Calculated properties

Task: estimate the r2SCAN result for cubic CaMgAgZn (No. 216).
Answer: formation energy -0.2 eV per atom

Task: estimate the PBEsol result for monoclinic MgPSe2Br (No. 12).
Answer: formation energy -0.7 eV per atom

Task: estimate the r2SCAN result for full-Heusler Co2HfSi.
Answer: formation energy -0.6 eV per atom

Task: estimate the r2SCAN+U result for monoclinic BaCuFeF7 (No. 5).
Answer: formation energy -2.9 eV per atom

Task: estimate the r2SCAN+rVV10 result for monoclinic Tl2SbCl5 (No. 5).
Answer: formation energy -1.1 eV per atom

Q: What does r2SCAN give for tetragonal Ti2Au (No. 140)?
A: The formation energy is -0.2 eV per atom.

Task: estimate the PET-MAD-S 1.6 (machine-learned potential) result for tetragonal Nb3Si2 (No. 127).
Answer: formation energy -0.7 eV per atom

Task: estimate the r2SCAN result for trigonal Sc3Pd4Al2 (No. 164).
Answer: formation energy -0.9 eV per atom

Q: What does PBEsol give for orthorhombic ZnSi (No. 62)?
A: The formation energy is 0.2 eV per atom.

Q: What does HSE06 give for trigonal La3GeS2 (No. 164)?
A: The formation energy is -1.9 eV per atom.

Q: What does r2SCAN+rVV10 give for monoclinic RbAg2AuS2 (No. 12)?
A: The formation energy is -0.5 eV per atom.

Q: What does r2SCAN give for orthorhombic Y3IrO7 (No. 63)?
A: The formation energy is -2.9 eV per atom.

Q: What does r2SCAN give for tetragonal Ag2PdAl (No. 139)?
A: The formation energy is -0.3 eV per atom.

When OsSe2 (Pa-3) is measured, the formation enthalpy is -120.1 kJ/mol (298.15 K).
Task: estimate the BEEF-vdW result for cubic OsSe2 (osmium diselenide) (No. 205).
Answer: formation energy -0.1 eV per atom

Q: What does LDA give for triclinic Ti2TaMoC3 (No. 2) (P-1 ordered phase, 80% dissimilar pairs) (remark: doubtful: it includes the strain energy of another functional's geometry)?
A: The formation energy is -0.7 eV per atom.

Task: estimate the PBEsol result for LaAgPt2In2 (Cccm).
Answer: formation energy -0.5 eV per atom

Task: estimate the SCAN+rVV10 result for trigonal TaTiSiC3 (No. 156).
Answer: formation energy -0.1 eV per atom

Task: estimate the MACE-MPA-0 (machine-learned potential) result for SrCaO4 (C2).
Answer: formation energy -2.1 eV per atom

Q: What does LDA give for rhombohedral ZrTiFeAl3 (No. 160)?
A: The formation energy is -0.4 eV per atom.

Q: What does r2SCAN+rVV10 give for orthorhombic YUPo4 (No. 44)?
A: The formation energy is -0.9 eV per atom.

Q: What does r2SCAN give for monoclinic Au4ZnIn (No. 11)?
A: The formation energy is -0.1 eV per atom.

Task: estimate the r2SCAN result for hexagonal BaSnBi (No. 187) (ISPIN = 1).
Answer: formation energy -0.7 eV per atom

Task: estimate the PBEsol result for Zr3TaC4 (Cmmm).
Answer: formation energy -0.9 eV per atom

Task: estimate the r2SCAN+U result for orthorhombic Li5VCl8 (No. 65).
Answer: formation energy -1.9 eV per atom

Task: estimate the r2SCAN result for cubic LaRuF6 (No. 225).
Answer: formation energy -3.1 eV per atom

Task: estimate the r2SCAN+SOC result for rhombohedral BaCu2In (No. 166).
Answer: formation energy -0.2 eV per atom

Task: estimate the r2SCAN+U result for γ-Fe2WO6.
Answer: formation energy -1.9 eV per atom

Q: What does PET-OMat-S (machine-learned potential) give for tetragonal SrNi2Si2 (No. 139)?
A: The formation energy is -0.6 eV per atom.

Q: What does r2SCAN give for trirutile LiTaWO6?
A: The formation energy is -2.7 eV per atom.

Task: estimate the r2SCAN+U result for a randomly mixed alloy of YxCa1−xTiO3 (x = 0.625) (No. 62).
Answer: formation energy -3.5 eV per atom

Q: What does PBEsol give for orthorhombic MnAg5 (No. 65)?
A: The formation energy is 0.1 eV per atom.

Q: What does r2SCAN give for orthorhombic Sc7C2Bi3 (No. 65)?
A: The formation energy is -0.8 eV per atom.